Computed values

intermetallic ZrTa3Nb4 in P4/mmm
functional: r2SCAN
imaginary part of the interband dielectric function at 3 eV: 18
imaginary part of the interband dielectric function at 5 eV: 18

intermetallic YPt2ZnAl in I-4m2
functional: r2SCAN
imaginary part of the interband dielectric function at 0.5 eV: 64
imaginary part of the interband dielectric function at 0.75 eV: 51
imaginary part of the interband dielectric function at 1 eV: 37
imaginary part of the interband dielectric function at 1.25 eV: 31
imaginary part of the interband dielectric function at 1.5 eV: 16
imaginary part of the interband dielectric function at 2 eV: 10

intermetallic RhPd3Pt4 in I4/mmm
functional: r2SCAN
imaginary part of the interband dielectric function at 0.5 eV: 159
imaginary part of the interband dielectric function at 0.75 eV: 81
imaginary part of the interband dielectric function at 1 eV: 54
imaginary part of the interband dielectric function at 1.25 eV: 40
imaginary part of the interband dielectric function at 1.5 eV: 32
imaginary part of the interband dielectric function at 2 eV: 22

zirconium sulfide Zr3S in I-4
functional: r2SCAN
imaginary part of the interband dielectric function at 0.5 eV: 76
imaginary part of the interband dielectric function at 0.75 eV: 54
imaginary part of the interband dielectric function at 1 eV: 40
imaginary part of the interband dielectric function at 1.25 eV: 36
imaginary part of the interband dielectric function at 1.5 eV: 32
imaginary part of the interband dielectric function at 2 eV: 25

intermetallic Ca3Ag2Al in P4/mmm
functional: r2SCAN
imaginary part of the interband dielectric function at 0.5 eV: 48
imaginary part of the interband dielectric function at 0.75 eV: 32
imaginary part of the interband dielectric function at 1 eV: 16
imaginary part of the interband dielectric function at 1.25 eV: 12
imaginary part of the interband dielectric function at 1.5 eV: 9.5
imaginary part of the interband dielectric function at 2 eV: 7.8

Zr4C2PS in P-6m2
functional: r2SCAN
imaginary part of the interband dielectric function at 3 eV: 14
imaginary part of the interband dielectric function at 5 eV: 9.7

intermetallic Y2PdIn in P4/mmm
functional: r2SCAN
imaginary part of the interband dielectric function at 0.5 eV: 27
imaginary part of the interband dielectric function at 0.75 eV: 35
imaginary part of the interband dielectric function at 1 eV: 25
imaginary part of the interband dielectric function at 1.25 eV: 21
imaginary part of the interband dielectric function at 1.5 eV: 16
imaginary part of the interband dielectric function at 2 eV: 16

BaMg2AuIn in I4mm
functional: r2SCAN
imaginary part of the interband dielectric function at 0.5 eV: 56
imaginary part of the interband dielectric function at 0.75 eV: 37
imaginary part of the interband dielectric function at 1 eV: 28
imaginary part of the interband dielectric function at 1.25 eV: 19
imaginary part of the interband dielectric function at 1.5 eV: 16
imaginary part of the interband dielectric function at 2 eV: 15

intermetallic Nb2V2Mo3 in C2/m
functional: r2SCAN
imaginary part of the interband dielectric function at 3 eV: 21
imaginary part of the interband dielectric function at 5 eV: 15

C15 ScAl2
functional: r2SCAN
imaginary part of the interband dielectric function at 3 eV: 13
imaginary part of the interband dielectric function at 5 eV: 9.6

Gd2CCl in R-3m
functional: r2SCAN
imaginary part of the interband dielectric function at 0.5 eV: 11
imaginary part of the interband dielectric function at 0.75 eV: 17
imaginary part of the interband dielectric function at 1 eV: 12
imaginary part of the interband dielectric function at 1.25 eV: 4.4
imaginary part of the interband dielectric function at 1.5 eV: 2.2
imaginary part of the interband dielectric function at 2 eV: 3.5

intermetallic Ca2YPt4Ga3 in P-4m2
functional: r2SCAN
imaginary part of the interband dielectric function at 0.5 eV: 58
imaginary part of the interband dielectric function at 0.75 eV: 63
imaginary part of the interband dielectric function at 1 eV: 40
imaginary part of the interband dielectric function at 1.25 eV: 26
imaginary part of the interband dielectric function at 1.5 eV: 25
imaginary part of the interband dielectric function at 2 eV: 12

intermetallic TiNiIrZn in F-43m
functional: r2SCAN
imaginary part of the interband dielectric function at 0.5 eV: 54
imaginary part of the interband dielectric function at 0.75 eV: 40
imaginary part of the interband dielectric function at 1 eV: 20
imaginary part of the interband dielectric function at 1.25 eV: 21
imaginary part of the interband dielectric function at 1.5 eV: 21
imaginary part of the interband dielectric function at 2 eV: 18

intermetallic Fe2Ni in P-3m1
functional: r2SCAN
imaginary part of the interband dielectric function at 3 eV: 15
imaginary part of the interband dielectric function at 5 eV: 6.2

LaRhGa5 in P4/mmm
functional: r2SCAN
imaginary part of the interband dielectric function at 3 eV: 13
imaginary part of the interband dielectric function at 5 eV: 8.3

Ca2YZn9 in R-3m
functional: r2SCAN
imaginary part of the interband dielectric function at 3 eV: 10
imaginary part of the interband dielectric function at 5 eV: 6.7